compound	space group	theory	result
K₂Pr₄O₂Cl₉	P2₁/m	r2SCAN+rVV10	density 3.81 g/cm³
ScPt6Cd	P4/mmm	r2SCAN meta-GGA	density 17.34 g/cm³; mean distance to the nearest neighbour 2.803 Å; lattice constant a 3.987 Å; lattice constant c 8.000 Å; mean distance from the Cd site to its 12 nearest neighbours 2.839 Å
Pa₂GeS	R3̄m	r2SCAN meta-GGA	density 10.31 g/cm³; energy above competing phases -6 meV/atom; cohesive energy 6.06 eV/atom; states at Fermi level 1.18 per eV per atom
HgZnTe2	I-42d	r2SCAN+rVV10	density 6.92 g/cm³; energy above competing phases 3 meV/atom; cohesive energy 2.18 eV/atom